DyPdGa2 (Cmcm)
functional: r2SCAN, Reuss's bound at 300 K
Reuss bulk modulus at 300 K by r2SCAN: 102.7 GPa

La4Si3 (I-43d)
functional: r2SCAN, Reuss's bound at 300 K
Reuss bulk modulus at 300 K by r2SCAN: 50.2 GPa